- O6 Ru1 Sr1 V1 (P3): r2SCAN hole mass (in the ab plane) 6.5 m_e, hole mass (along c) 16 m_e
- C₂₆H₂₀N₂S₆ (P-1): r2SCAN+rVV10 hole mass (along a) 1.3 m_e, hole mass (at 2° from b) 14 m_e
- C₁₀H₆Br₄Cl₂HgN₂ (P-4b2): r2SCAN+rVV10 hole mass (in the ab plane) 32 m_e, hole mass (along c) 2.8 m_e
- C12H12N2O6 (P-1): r2SCAN+rVV10 hole mass (at 5° from a) 1.8 m_e, hole mass (at 13° from [111]) 8.7 m_e, hole mass (at 6° from [01−1]) 15 m_e
- Al1 Ba2 Se5 Y1 (P-1): r2SCAN+rVV10 hole mass (at 5° from the normal to the ab plane) 0.37 m_e, hole mass (at 21° from the normal to the ac plane) 2.1 m_e, hole mass (at 8° from a) 2.4 m_e
- Li16Nb2ON8 (R-3): r2SCAN hole mass (in the ab plane) 7.4 m_e, hole mass (along c) 2.5 m_e
- Cr3 S8 Tl1 V2 (Cm): r2SCAN hole mass (along b) 1.6 m_e, hole mass (at 4° from the normal to the bc plane) 1.8 m_e, hole mass (at 4° from c) 4.5 m_e
- NbSeI (R3m): r2SCAN+rVV10 hole mass (in the ab plane) 11 m_e, hole mass (along c) 24 m_e
- ZnAu₂(CN)₈·8H₂O (P-1): r2SCAN+rVV10 hole mass (at 2° from a) 14 m_e
- MgAs2Te4 (R-3m): r2SCAN+rVV10 hole mass (in the ab plane) 0.62 m_e, hole mass (along c) 2.6 m_e
- Cs2 Cu1 F4 (I4/mmm): r2SCAN hole mass (in the ab plane) 19 m_e
- Cl1 I1 Mn1 (P2₁/m): r2SCAN+U+rVV10 hole mass (along b) 0.29 m_e, hole mass (at 10° from c) 4.4 m_e, hole mass (at 10° from the normal to the bc plane) 12 m_e
- Au1 Fr3 S2 (R-3c): r2SCAN+rVV10 hole mass (in the ab plane) 2.1 m_e, hole mass (along c) 2.0 m_e
- Ac2 Li3 Se6 Y1 (C2/m): r2SCAN+rVV10 hole mass (at 5° from the normal to the ab plane) 0.28 m_e, hole mass (along b) 2.6 m_e, hole mass (at 5° from a) 3.2 m_e
- Ba2 H1 O6 Te1 (P1): r2SCAN hole mass (at 5° from a) 1.8 m_e, hole mass (at 28° from c) 6.6 m_e, hole mass (at 8° from the normal to the ac plane) 34 m_e
- Cs2BaCeO4 (P2/m): r2SCAN hole mass (at 4° from [10−1]) 0.62 m_e, hole mass (along [101]) 6.0 m_e, hole mass (along b) 25 m_e
- Br6 Cs2 Cu2 Mg1 (C2/m): r2SCAN+rVV10 hole mass (along b) 2.9 m_e, hole mass (along a) 2.9 m_e
- Br2 C1 Er1 Y1 (P3m1): r2SCAN+rVV10 hole mass (in the ab plane) 1.4 m_e, hole mass (along c) 24 m_e
- C₁₆H₃₀N₄O₂S₂ (P-1): r2SCAN+rVV10 hole mass (along [1−10]) 4.0 m_e
- Cs1 Rb1 Ru2 S4 (Cm): r2SCAN+rVV10 hole mass (at 10° from c) 3.0 m_e, hole mass (along b) 3.4 m_e, hole mass (at 10° from the normal to the bc plane) 8.8 m_e
- Ge1 Hg2 S4 (I-4): r2SCAN hole mass (in the ab plane) 0.92 m_e, hole mass (along c) 2.1 m_e
- C₁₆H₁₄O₂S (P-1): r2SCAN+rVV10 hole mass (along b) 2.4 m_e
- MnP2O7 (P-1): r2SCAN+U hole mass (at 8° from c) 2.6 m_e, hole mass (at 28° from [1−10]) 7.8 m_e, hole mass (at 28° from the normal to the bc plane) 8.8 m_e
- Ba2Ag2SbP (P-6m2): r2SCAN+rVV10 hole mass (in the ab plane) 0.14 m_e, hole mass (along c) 1.1 m_e
- O7 Ta1 Y3 (P-1): r2SCAN hole mass (at 19° from b) 1.8 m_e, hole mass (at 13° from c) 6.0 m_e, hole mass (at 19° from the normal to the bc plane) 11 m_e
- O10 P2 Sn5 (P-1): r2SCAN hole mass (at 12° from a) 0.81 m_e, hole mass (at 15° from the normal to the ac plane) 4.3 m_e, hole mass (at 11° from c) 6.0 m_e
- Cu2 O12 S3 (C2/c): r2SCAN hole mass (along b) 23 m_e, hole mass (at 2° from c) 42 m_e
- Br5 Sb1 Sr4 (Immm): r2SCAN+rVV10 hole mass (along a) 0.29 m_e, hole mass (along b) 3.3 m_e, hole mass (along c) 14 m_e
- Hg1 Mn1 O8 Se2 (C2/m): r2SCAN+U hole mass (at 10° from [10−1]) 1.8 m_e, hole mass (at 19° from [101]) 2.2 m_e, hole mass (along b) 4.5 m_e
- ordered In₀.₅Al₀.₅F₂ (C2/c): r2SCAN hole mass (along c) 0.58 m_e, hole mass (along b) 1.4 m_e
- double perovskite Sm₂CoMnO₆: r2SCAN+U hole mass (at 8° from the normal to the ab plane) 2.0 m_e, hole mass (along b) 2.9 m_e, hole mass (at 8° from a) 3.2 m_e
- Mn₂GeSe₄ olivine: r2SCAN hole mass (along b) 0.33 m_e, hole mass (along c) 1.5 m_e